1. AgTa5 (space group C2/m): GGA-PBEsol cell volume per atom 17.6 Å^3/atom
2. CuGaSTe (space group I212121): r²SCAN cell volume per atom 22.7 Å^3/atom